{"formula": "Co7O10", "sg": "C2/m, #12", "xc": "r2SCAN+rVV10", "magnetic moment per atom [Bohr magnetons per atom]": 0.4}
{"formula": "ThBeSi3", "sg": "I4mm, #107", "xc": "r2SCAN", "magnetic moment per atom [Bohr magnetons per atom]": 0.0}